| Crystal | Functional | ⁴T2 absorption [eV] | Stokes shift of ⁴T2 [eV] | Emission energy [eV] |
|---|---|---|---|---|
| Cr³⁺ center in Rb₂LiScF₆ under 1 GPa of external pressure | VASP and PySCF (embedded CASSCF) | 1.749 | 0.342 | 1.408 |
| Rb2NaInF6:Cr³⁺ at 2.5 GPa | embedded-cluster CASCI(3,5) on r2SCAN orbitals | 1.711 | 0.352 | 1.359 |